First-principles data

BaNb₂O₆Sr (space group Fm3̄m, cubic)
functional: r²SCAN
total magnetic moment: 0.00 μB per formula unit

W5IrC4 (space group R-3m)
functional: r²SCAN
total magnetic moment: 0.00 μB per formula unit

La2CuRuO6 (space group P21/c)
functional: r²SCAN
total magnetic moment: 3.0 μB per formula unit

In₃S₆Sc (space group I4₁/amd, tetragonal)
functional: HSE06
total magnetic moment: 0.00 μB per formula unit

Li2CrZrS4 (space group P2/m)
functional: r²SCAN
total magnetic moment: 3.61 μB per formula unit

KBr3 (space group Pnma)
functional: r²SCAN+rVV10
total magnetic moment: 0.00 μB per formula unit

O₄TiV (space group I4̄m2, tetragonal)
functional: GGA-PBE
total magnetic moment: 0.97 μB per formula unit

red bronze KMo₃O₉
functional: r²SCAN
total magnetic moment: 0.00 μB per formula unit

AgAuO₂Pt (space group P2/m, monoclinic)
functional: r²SCAN
remark: the magnetic order is undecided
total magnetic moment: 0.17 μB per formula unit

La₃Y₂ (space group P3̄m1, trigonal)
functional: r²SCAN
total magnetic moment: 0.00 μB per formula unit

As₄CdMgSn₂ (space group I4̄, tetragonal)
functional: r²SCAN
total magnetic moment: 0.00 μB per formula unit

norbergite-type BFe₃O₆
functional: r²SCAN+U
total magnetic moment: 0.00 μB per formula unit

monoclinic HO₂Tb
functional: r²SCAN
remark: other calculations of this phase find no net moment
total magnetic moment: 6.0 μB per formula unit

Mo₄Sb (space group P4/nmm, tetragonal)
functional: r²SCAN
total magnetic moment: 0.00 μB per formula unit

CCl₂O₃ (space group Amm2, orthorhombic)
functional: optB86b-vdW
total magnetic moment: 0.00 μB per formula unit

aluminium phosphate (space group P6, hexagonal)
functional: r²SCAN
total magnetic moment: 0.00 μB per formula unit

Cs2TlScF6 (space group Fm-3m)
functional: r²SCAN0
total magnetic moment: 0.00 μB per formula unit

Ag₂CdSeSiTe₃ (space group Cm, monoclinic)
functional: r²SCAN+rVV10
total magnetic moment: 0.00 μB per formula unit

Bi₃HfO₃₆Ta₁₁Ti (space group P1, triclinic)
functional: r²SCANh
total magnetic moment: 0.00 μB per formula unit

Co3Si (space group Cmcm)
functional: r²SCAN
total magnetic moment: 3.28 μB per formula unit

MnSiO3 (space group R-3)
functional: PBEsol+SOC
total magnetic moment: 0.00 μB per formula unit

Br₂Cl₄W (space group P1̄, triclinic)
functional: HSEsol
total magnetic moment: 0.00 μB per formula unit

InWO4 (space group Pmn21)
functional: r²SCAN
total magnetic moment: 0.00 μB per formula unit

Ca₂CrN₃ (space group P1̄, triclinic)
functional: r²SCAN
total magnetic moment: 0.00 μB per formula unit